First-principles data

- chalcopyrite CuInTe2(110) on B3 AlSb(110): r2SCAN+rVV10 (remark: this method missed its lab check) conduction band offset (CuInTe2 relative to AlSb) -0.75 eV
- chalcopyrite CuAlTe2(110) on cubic InAs(110): r2SCAN+rVV10 with dielectric-dependent hybrid r2SCAN band edges (remark: this method missed its lab check) conduction band offset (CuAlTe2 relative to InAs) 1.93 eV